Simulation summary

[GGA-PBEsol] PdPtSeTe (space group Pmm2, orthorhombic): conventional cell volume = 95.10 Å³, number of atoms in the cell = 4
[GGA-PBEsol] Ti2PtIrCu2Al2 (space group P-4m2, tetragonal): unit cell volume (8 atoms) = 111.4 Å³
[DFT-LDA] In3PAs2 (space group Imm2, orthorhombic): conventional cell volume = 318.9 Å³, number of atoms in the cell = 12
[GGA-PBEsol] MnW2Si (space group Fm-3m, cubic) (remark: not the ground state): volume of the conventional unit cell = 217.9 Å³, number of formula units Z = 4
[r²SCAN] zinc-blende BeSe (space group F-43m): volume of the conventional unit cell (Z = 4) = 137.9 Å³
[r2SCAN+D3(BJ)] BiSbSe2Te (space group P3m1, trigonal): unit-cell volume (5 atoms) = 151.8 Å³, volume per atom = 30.35 Å³
[SevenNet-0 (machine-learned potential)] NbSe2F (space group Amm2, orthorhombic): unit cell volume = 444.6 Å³, number of atoms in the cell = 16
[PW91] CaMgS2 (space group R-3m, rhombohedral): unit cell volume (hexagonal axes, Z = 3) = 245.5 Å³
[GGA-PBEsol] Ta3Hf4 (space group I4/mmm): conventional cell volume (14 atoms) = 276.0 Å³
[r2SCAN+rVV10] Al2TeS2 (space group I4_1md, tetragonal): unit cell volume = 503.4 Å³, number of atoms in the cell = 20
[r2SCAN+rVV10] Ba2CuO3 (space group Immm, orthorhombic): unit cell volume (12 atoms) = 201.3 Å³
[r²SCAN] BaMg5Pb3 (space group Cmcm, orthorhombic): unit cell volume (Z = 4) = 1029 Å³
[r2SCANh] NaAsSe2 (space group Pbca): conventional cell volume = 1718 Å³, number of atoms in the cell = 64
[r2SCAN+rVV10] Ba2RhZnN (space group P2_1/m, monoclinic): unit cell volume = 257.7 Å³, number of atoms in the cell = 10
[r²SCAN] TaRhSi (space group Pnma, orthorhombic): conventional cell volume (Z = 4) = 173.9 Å³, volume per atom = 14.49 Å³
[MACE-MPA-0 (machine-learned potential)] K2CuTlF6 (space group Fm-3m, cubic): unit cell volume = 678.8 Å³, number of atoms in the cell = 40
[GGA-PBEsol] Fe2NiSn3 (space group Cmmm, orthorhombic): volume of the conventional unit cell = 203.1 Å³, number of atoms in the cell = 12, volume per atom = 16.92 Å³
[r2SCAN+rVV10] ThReB4 (space group Cmmm): volume of the conventional unit cell = 266.2 Å³, number of formula units Z = 4
[r²SCAN] Th2Cu5Al5 (space group Pmmm, orthorhombic): unit cell volume = 200.4 Å³, number of formula units Z = 1, volume per atom = 16.70 Å³
[r2SCAN+U+rVV10] Fe8O9(OH)6 (space group C2): conventional cell volume (58 atoms) = 524.9 Å³
[revPBE] ScAuGe (space group P63mc): volume of the conventional unit cell = 116.4 Å³, number of formula units Z = 2, volume per atom = 19.40 Å³
[r2SCAN+U] Na-ordered gamma-NaCo2O4: volume of the unit cell (28 atoms) = 301.3 Å³
[r²SCAN] InGa4AlP6 (space group Pmm2, orthorhombic): conventional cell volume = 253.5 Å³, number of atoms in the cell = 12
[r²SCAN] Mg7B10O2 (space group R-3m, rhombohedral): unit cell volume (hexagonal axes) = 543.2 Å³, number of formula units Z = 3